## Fe4 Gd1 Sc1 (F$\bar{4}$3m, No. 216)
SevenNet-0 (machine-learned potential) results
cell volume (Z = 4): 364.6 Å³
volume per atom: 15.19 Å³

## CeLi2Zn3 (P6/mmm)
DFT (PBEsol) results
cell volume: 101.5 Å³
number of atoms in the cell: 6

## C6 Cl2 N4 S2 (P2$_{1}$/c, No. 14)
HSE06+D3 results
cell volume: 454.7 Å³
number of formula units Z: 2

## Cu1 Mo1 Ru1 (I4mm, No. 107)
DFT (r2SCAN) results
cell volume: 81.93 Å³
number of atoms in the cell: 6

## Ge1 S4 Yb2 (Pnma, No. 62)
r²SCAN+rVV10 results
cell volume: 676.2 Å³
number of atoms in the cell: 28
volume per atom: 24.15 Å³

## Cl4 Li1 Y1 (C2/m, No. 12)
rVV10 results
cell volume: 298.2 Å³
number of atoms in the cell: 12

## Ge3 Mo1 Si1 W1 (Amm2, No. 38)
SevenNet-l3i5 (machine-learned potential) results
cell volume (12 atoms): 179.2 Å³

## Al1 Ga3 N4 (P$\bar{4}$3m, No. 215)
r²SCAN+D3(BJ) results
cell volume (8 atoms): 88.63 Å³

## Ba2 O3 Pd1 (Immm, No. 71)
r²SCAN+rVV10 results
cell volume (12 atoms): 207.0 Å³

## TiCo4Al8 (I4/mmm)
DFT (PBEsol) results
cell volume: 346.2 Å³
number of atoms in the cell: 26

## Hf1 N2 W1 (P$\bar{6}$m2, No. 187)
DFT (PBEsol) results
cell volume (Z = 1): 42.52 Å³

## Ga2 Ge2 N1 Y2 (I4/mmm, No. 139)
DFT (PBEsol) results
cell volume (14 atoms): 257.1 Å³
volume per atom: 18.37 Å³

## C6 Ge3 Sn1 (I$\bar{4}$m2, No. 119)
DFT (PBEsol) results
cell volume: 226.8 Å³
number of formula units Z: 2

## SnPb3Se3Te (R3m)
DFT (PBEsol) results
cell volume (hexagonal axes): 755.7 Å³
number of formula units Z: 3

## La2Si2ON4 (P21)
DFT (PBEsol) results
cell volume: 244.1 Å³
number of atoms in the cell: 18

## Mg1 O6 Pb1 Ti2 (Pmm2, No. 25)
hybrid DFT (HSE06) results
cell volume (10 atoms): 130.4 Å³
volume per atom: 13.04 Å³

## Ag3 Au2 (Immm, No. 71)
EAM (force field) results
cell volume: 167.8 Å³
number of formula units Z: 2

## C1 Ta1 Ti1 (P$\bar{3}$m1, No. 164)
DFT (r2SCAN) results
cell volume (6 atoms): 80.90 Å³

## Hg5 S4 Se1 (I4/mmm, No. 139)
HISS results
cell volume (20 atoms): 424.6 Å³

## LaNb3O9 (Pna21)
DFT (PBEsol) results
cell volume (Z = 4): 722.8 Å³

## Cu1 Mn1 Na1 Te2 (P3m1, No. 156)
DFT (r2SCAN) results
cell volume: 127.2 Å³
number of atoms in the cell: 5

## Co3IrSi8 (Cmmm)
DFT (PBEsol) results
cell volume (24 atoms): 315.7 Å³

## SrGa6Al6O19 (P63/mmc)
DFT (r2SCAN) results
cell volume: 627.2 Å³
number of atoms in the cell: 64

## Ca3 Si1 Sn2 Sr3 (P$\bar{6}$2c, No. 190)
DFT (r2SCAN) results
cell volume: 604.3 Å³
number of formula units Z: 2
volume per atom: 33.57 Å³

## Au2 Cs1 Sc3 Te6 (C2/m, No. 12)
SevenNet-0 (machine-learned potential) results
cell volume (Z = 2): 753.7 Å³

## Co3 Fe1 (Pmmm, No. 47)
MACE-MPA-0 (machine-learned potential) results
cell volume: 45.05 Å³
number of formula units Z: 1
volume per atom: 11.26 Å³

## theta-TaN (P-6m2)
revPBE results
cell volume: 22.02 Å³
number of formula units Z: 1

## Ba1 Hf2 O6 Sr1 (Fm$\bar{3}$m, No. 225)
MACE-MPA-0 (machine-learned potential) results
cell volume: 581.5 Å³
number of formula units Z: 4

## Mo8 Nb1 Ta1 (Cmmm, No. 65)
r²SCAN+SOC results
cell volume (20 atoms): 321.6 Å³
volume per atom: 16.08 Å³

## Cu1 O4 Pd1 Zn1 (Imma, No. 74)
DFT (r2SCAN) results
cell volume: 306.0 Å³
number of atoms in the cell: 28
volume per atom: 10.93 Å³

## KNa2AgO2 (I4/mmm)
MS0 results
cell volume (Z = 2): 209.1 Å³
volume per atom: 17.42 Å³

## C4 Mo1 Sc2 Ta1 (R$\bar{3}$m, No. 166)
DFT (r2SCAN) results
cell volume (hexagonal axes): 273.4 Å³
number of atoms in the cell: 24